DFT results

At the r2SCAN+rVV10 level, KNbS2 (space group P-6m2) shows a smallest principal value of the conduction-band effective mass tensor of 0.65 mₑ, an electron effective mass in the heaviest direction of 1.29 mₑ, a vertical energy gap from the conduction band edge to the next band up of 0.74 eV, a smallest vertical gap to the next band up among states near the conduction band edge of 0.62 eV, an energy of the lowest opposite-spin conduction state above the conduction band minimum of 0.00 eV and a hole effective mass in the lightest direction of 0.39 mₑ.
According to r2SCAN+rVV10, As2GeS6 (space group R3) has a smallest principal value of the conduction-band effective mass tensor of 0.29 mₑ, an electron effective mass in the heaviest direction of 0.33 mₑ, a vertical energy gap from the conduction band edge to the next band up of 1.67 eV, a smallest vertical gap to the next band up among states near the conduction band edge of 1.56 eV, an energy of the lowest opposite-spin conduction state above the conduction band minimum of 0.00 eV and a hole effective mass in the lightest direction of 1.63 mₑ.
According to r2SCAN meta-GGA, Al2O5Zn2 (space group R3m) has a smallest principal value of the conduction-band effective mass tensor of 0.33 mₑ, an electron effective mass in the heaviest direction of 0.35 mₑ, a vertical energy gap from the conduction band edge to the next band up of 1.97 eV, a smallest vertical gap to the next band up among states near the conduction band edge of 1.67 eV, an energy of the lowest opposite-spin conduction state above the conduction band minimum of 0.00 eV and a hole effective mass in the lightest direction of 2.03 mₑ.